Mo(110) in contact with VC(001) (rock salt type) by r2SCAN+rVV10 → work of separation 4.23 J/m2, adhesion work (no more than twice the surface energy of the metal) 4.23 J/m2, Young–Dupré contact angle 75.3 degrees, vertical distance across the interface 1.46 Å
4H SiC(11-20) deposited on orthorhombic perovskite YScO₃(110) by r2SCAN+rVV10 → work of separation 2.95 J/m2, shortest distance across the interface 1.69 Å, dipole-induced potential shift at the interface 3.46 eV
cubic YB₁₂(110) deposited on pyrochlore Gd₂Sn₂O₇(110) by r2SCAN+rVV10 (remark: this method failed a lab check: work of separation) → work of separation 1.88 J/m2
orthorhombic VB(010) deposited on B3 AlSb(110) by r2SCAN+rVV10 (remark: this method failed a lab check: work of separation) → work of separation 2.91 J/m2
P4/nmm Ta2Se(001) on I4/mmm TaNi2(001), fit 2 by r2SCAN+rVV10 → work of separation 1.32 J/m2, shortest distance across the interface 2.24 Å, contact potential difference (CPD) -1.52 eV
hexagonal Nb₃S₄(10-10) deposited on cubic Ir(110) by r2SCAN+rVV10 → work of separation 2.78 J/m2, shortest distance across the interface 2.28 Å, contact potential difference (CPD) -1.47 eV
Fd-3m YNi2(100) on Pm-3n Cr3Si(100) by r2SCAN+rVV10 → work of separation 3.95 J/m2, shortest distance across the interface 2.20 Å, contact potential difference (CPD) -0.13 eV
3C-Ag(100) deposited on cubic La(100), fit 4 by r2SCAN+rVV10 → work of separation 1.89 J/m2, shortest distance across the interface 2.94 Å, contact potential difference (CPD) 1.46 eV
cubic BeSe(110) deposited on cubic CuCl(110) by r2SCAN+rVV10 → work of separation 0.88 J/m2, minimum film–substrate interatomic distance 2.12 Å, dipole-induced energy shift at the interface 0.44 eV
hexagonal InN(11-20) deposited on tetragonal ZnSnP₂(101) by r2SCAN+rVV10 → work of separation 1.57 J/m2, shortest distance across the interface 1.75 Å, dipole-induced potential shift at the interface -0.48 eV
hexagonal HfB₂(10-11) deposited on rhombohedral Ga₂O₃(0001) by r2SCAN+rVV10 (remark: this method failed a lab check: work of separation) → work of separation 2.00 J/m2
C2/m NbAs2(20-1) on Pm-3m MgAg(110) by r2SCAN+rVV10 → work of separation 1.89 J/m2, shortest distance across the interface 2.56 Å, contact potential difference (CPD) 1.00 eV
cubic BeS(110) deposited on orthorhombic OsP₂(010) by r2SCAN+rVV10 → work of separation 0.57 J/m2, shortest distance across the interface 2.06 Å, dipole-induced potential shift at the interface -0.55 eV
Ibam SiSe2(110) on R-3m CuAlO2(01-12) by r2SCAN+rVV10 → work of separation 0.27 J/m2, shortest distance across the interface 2.89 Å, dipole-induced potential shift at the interface -0.42 eV
rhombohedral RbErS₂(10-14) deposited on tetragonal ScPO₄(110) by r2SCAN+rVV10 → work of separation 0.39 J/m2, shortest distance across the interface 2.49 Å, dipole-induced potential shift at the interface -0.81 eV
tetragonal Nb₅Si₃(110) deposited on cubic FeNi₃(100) by r2SCAN+rVV10 → work of separation 4.23 J/m2, shortest distance across the interface 2.25 Å, contact potential difference (CPD) -0.46 eV
tetragonal SrNb₄O₆(001) deposited on cubic CdS(100) by r2SCAN+rVV10 (remark: this method failed a lab check: work of separation) → work of separation 1.04 J/m2
P21/c XeF3(010) on C2/m Al2O3(100) by r2SCAN+rVV10 → work of separation 0.39 J/m2, shortest distance across the interface 1.98 Å, dipole-induced potential shift at the interface -0.58 eV
Co(0001) on MgF2(101) (rutile structure) by r2SCAN+rVV10 (remark: this method failed a lab check: a work of adhesion's change between two substrates) → work of separation 0.54 J/m2, adhesion work (no more than twice the surface energy of the metal) 0.54 J/m2, Young–Dupré contact angle 142 degrees
cubic PrN(100) deposited on cubic RbH(100) by r2SCAN+rVV10 → work of separation 0.34 J/m2, shortest distance across the interface 2.57 Å, dipole-induced potential shift at the interface 1.87 eV
monoclinic HfSe₃(001) deposited on rhombohedral Bi₂Te₂Se(0001) by r2SCAN+rVV10 → work of separation 0.293 J/m2, shortest distance across the interface 3.80 Å, dipole-induced potential shift at the interface -0.0706 eV
tetragonal Mn₃Ga(001) deposited on hexagonal NbB₂(0001) by r2SCAN+rVV10 → work of separation 4.92 J/m2, shortest distance across the interface 2.15 Å, contact potential difference (CPD) -2.06 eV
Cu(111) in contact with TiSi₂(010) (C54 structure) by r2SCAN+rVV10 (remark: this method failed its lab check) → work of separation 2.83 J/m2, adhesion work (no more than twice the surface energy of the metal) 2.83 J/m2, Young–Dupré contact angle 58 degrees
orthorhombic perovskite NdScO₃(100) deposited on tetragonal AlGaAs₂(112) [zincblende (110)] by r2SCAN+rVV10 → work of separation 1.72 J/m2, shortest distance across the interface 1.78 Å, dipole-induced potential shift at the interface -1.33 eV
bilayer of VBr₂ by r2SCAN+rVV10 → work of separation 0.206 J/m2, interlayer shear force constant per unit area 11.3 GPa/nm, interlayer gap between outermost atomic planes 3.220 Å
trigonal Sb₂Te(0001) deposited on SiC(110) [F-43m] by r2SCAN+rVV10 (remark: this method failed a lab check: work of separation) → work of separation 1.24 J/m2
hexagonal ZnO(11-20) deposited on cubic LiBr(100) by r2SCAN+rVV10 → work of separation 1.22 J/m2, shortest distance across the interface 1.90 Å, dipole-induced potential shift at the interface 0.06 eV
C2/c SrGeO3(10-1) on P21/c NdCuS2(001) by r2SCAN+rVV10 → work of separation 0.98 J/m2, shortest distance across the interface 2.33 Å, dipole-induced potential shift at the interface -0.80 eV
δ-TaNi₃(001) deposited on orthorhombic CuTe(001) by r2SCAN+rVV10 → work of separation 1.44 J/m2, shortest distance across the interface 2.44 Å, contact potential difference (CPD) 0.274 eV
Cu3Au-type NbIr₃(111) deposited on fcc Cu(111), fit 3 by r2SCAN+rVV10 → work of separation 3.82 J/m2, shortest distance across the interface 2.47 Å, contact potential difference (CPD) 0.497 eV
face-centered cubic Pt(111) deposited on rhombohedral ZnSnF₆(01-12) by r2SCAN+rVV10 (remark: this method failed a lab check: work of separation) → work of separation 0.35 J/m2
tetragonal CuAl₂(101) deposited on monoclinic Ga₂O₃(100) by r2SCAN+rVV10 (remark: this method failed a lab check: work of separation) → work of separation 0.89 J/m2